{"compound": "Eu4OCl6", "space_group": "P63mc", "method": "r2SCAN+rVV10", "S_vib(50 K) [J/(mol K)]": 62, "S_vib(100 K) [J/(mol K)]": 164, "S_vib(200 K) [J/(mol K)]": 317, "S_vib(298 K) [J/(mol K)]": 417, "S_vib(600 K) [J/(mol K)]": 603, "S_vib(1000 K) [J/(mol K)]": 742}
{"compound": "(111) L12 TaRh3 surface", "space_group": "Pm-3m", "system": "6.7 Å film", "method": "PBEsol+DMFT", "electronic specific heat coefficient C_el/T [mJ/(mol K²)]": 11.732}
{"compound": "LaInSn6", "space_group": "P4/mmm", "method": "r²SCAN", "energy above hull (E_hull) [meV/atom]": 119, "cohesive energy per atom [eV per atom]": 3.42, "total DOS at the Fermi energy [per eV per atom]": 0.37, "unrenormalized Sommerfeld coefficient γ_0 [mJ/(mol K²)]": 6.96, "density [g/cc]": 7.34, "formation energy with SOC [eV per atom]": -0.177}
{"compound": "ordered In0.25Al0.75Sb", "space_group": "P-43m", "method": "r2SCAN+rVV10", "isochoric heat capacity C_V at T = 50 K [J/(mol K)]": 16.8, "isochoric heat capacity C_V at T = 100 K [J/(mol K)]": 30.2, "isochoric heat capacity C_V at T = 200 K [J/(mol K)]": 42.4, "isochoric heat capacity C_V at T = 298 K [J/(mol K)]": 46.2, "isochoric heat capacity C_V at T = 600 K [J/(mol K)]": 48.8, "isochoric heat capacity C_V at T = 1000 K [J/(mol K)]": 49.6}